Computed values

Formula; Symmetry; Case; Functional; Result
Ra2SrPuO6; P21/c; -; r2SCAN shifted to the HSE06 gap; "RI (589 nm, ⊥ bc plane) 2.02; refractive index for 589 nm light polarised parallel to the b-axis 2.04; index of refraction along c at a wavelength of 589 nm 2.05"
SrPbMgH6; P3m1; on the lattice of BaSrMgH6; HSE06; theoretical band-gap energy 2.61 eV
ZrTi; Amm2; -; r2SCAN; "L* 82; CIE a* -1; CIE 1976 b* coordinate 0.00; colour coordinate C* (CIELAB) 1"
Zr5VNb6; Imm2; -; r2SCAN; formation energy 0.11 eV/atom